Calculated properties

La₂Ru₂Zn₃ (C2/m, No. 12) by r²SCAN -> plasma energy 2.8 eV, root mean square Fermi speed 0.33 ×10⁶ m/s, states of both spins at Fermi level 0.57 per eV per atom, electron phonon coupling lambda 0.71, transport electron phonon coupling 0.65, phonon energy below which half of the transport coupling lies 9.1 meV
Zr₃O (R32, No. 155) by r²SCAN -> plasma energy 1.7 eV, root mean square Fermi speed 0.24 ×10⁶ m/s, coupling weighted logarithmic mean phonon energy 18 meV, coupling weighted root mean square phonon energy 22 meV, lambda times mean square phonon energy 120 meV², phonon energy below which half of lambda lies 18 meV
ZrTaC₂ (R3̄m, No. 166) by r²SCAN -> plasma energy 6.2 eV, root mean square Fermi speed 0.81 ×10⁶ m/s, coupling weighted logarithmic mean phonon energy 30 meV, coupling weighted root mean square phonon energy 46 meV, lambda times mean square phonon energy 1200 meV², phonon energy below which half of lambda lies 26 meV
Heusler Pd₂HfIn by r²SCAN -> plasma energy 4.6 eV, root mean square Fermi speed 0.51 ×10⁶ m/s, coupling weighted logarithmic mean phonon energy 6.7 meV, coupling weighted root mean square phonon energy 9.2 meV, lambda times mean square phonon energy 72 meV², phonon energy below which half of lambda lies 7.3 meV
Y₂RuPd (P4/mmm, No. 123) by r²SCAN -> plasma energy (a) 2.6 eV, plasma energy (c) 5.2 eV
LaCuGe₂ (Cmcm, No. 63) by r²SCAN -> plasma energy (a) 4.1 eV, plasma energy (b) 2.5 eV, plasma energy (c) 3.9 eV
Co2Ni (Cmcm) by PBEsol -> plasma energy (carriers by spin, majority) 4.9 eV, states at Fermi level (carriers by spin, majority) 0.16 per eV per atom, electron phonon coupling lambda (carriers by spin, majority) 0.063, transport electron phonon coupling (carriers by spin, majority) 0.061, plasma energy (carriers by spin, minority) 2.5 eV, states at Fermi level (carriers by spin, minority) 0.72 per eV per atom
Sc₄As₂PS (P2/m, No. 10) by r²SCAN -> plasma energy 4.0 eV, root mean square Fermi speed 0.71 ×10⁶ m/s, coupling weighted logarithmic mean phonon energy 26 meV, coupling weighted root mean square phonon energy 29 meV, lambda times mean square phonon energy 150 meV², phonon energy below which half of lambda lies 29 meV
dicopper antimonide (Cu₂Sb) (P4/nmm, No. 129) by r²SCAN -> plasma energy (a) 6.9 eV, plasma energy (c) 5.7 eV
NbFeP (Pnma, No. 62) by r²SCAN -> plasma energy 1.8 eV, root mean square Fermi speed 0.25 ×10⁶ m/s, coupling weighted logarithmic mean phonon energy 27 meV, coupling weighted root mean square phonon energy 32 meV, lambda times mean square phonon energy 140 meV², phonon energy below which half of lambda lies 27 meV
LaCuSn (P63/mmc) by r²SCAN -> plasma energy (a) 2.3 eV, plasma energy (c) 1.2 eV
Rh₂Sb (Pnma, No. 62) by r²SCAN -> plasma energy 2.5 eV, root mean square Fermi speed 0.26 ×10⁶ m/s, states of both spins at Fermi level 0.57 per eV per atom, electron phonon coupling lambda 0.35, transport electron phonon coupling 0.35, phonon energy below which half of the transport coupling lies 14 meV